First-principles data

TeS in No. 1 / r2SCAN+SOC (remark: The undoped crystal's own electrons and holes change the coefficient by 10 μV/K or more up to 10¹⁸ per cm³ at 900 K, and the second set's often at heavier doping and lower temperature too. Those values hang on the gap, and on giving electrons and holes the same relaxation time. r2SCAN usually makes a gap too narrow. HSE06 gives these bands a gap of 1.33 eV) / undoped Seebeck coefficient at 600 K: 303 uV/K / undoped Seebeck coefficient at 900 K: 232 uV/K
CdAl4As4Se in No. 160 / r2SCAN+SOC / S_a (undoped, 900 K): -508 uV/K / intrinsic Seebeck coefficient along the c axis at 900 K: -548 uV/K
Ag2HgGeSe3S in Cm / r2SCAN+SOC (remark: The undoped crystal's own electrons and holes change the coefficient by 10 μV/K or more up to 10¹⁹ per cm³ at 600 K and up to 10²⁰ at 900 K, and the second set's often at heavier doping and lower temperature too. Those values, of which some even have their sign reversed, hang on the gap, and on giving electrons and holes the same relaxation time. r2SCAN usually makes a gap too narrow. HSE06 gives these bands a gap of 0.82 eV) / S (undoped, third-best conducting axis, 300 K): -451 uV/K / S (undoped, third-best conducting axis, 600 K): -224 uV/K / S (undoped, third-best conducting axis, 900 K): -157 uV/K
barium copper scandium telluride BaCuScTe3 in No. 63 / r2SCAN+SOC (remark: The undoped crystal's own electrons and holes change the coefficient by 10 μV/K or more up to 10¹⁹ per cm³ at 600 K and up to 10¹⁹ at 900 K, and the second set's often at heavier doping and lower temperature too. Those values hang on the gap, and on giving electrons and holes the same relaxation time. r2SCAN usually makes a gap too narrow. HSE06 gives these bands a gap of 0.60 eV) / S_a (undoped, 300 K): 88 uV/K / S_a (undoped, 900 K): -29 uV/K / intrinsic S_bb(300 K): 30 uV/K / intrinsic S_bb(600 K): 20 uV/K / intrinsic S_bb(900 K): 44 uV/K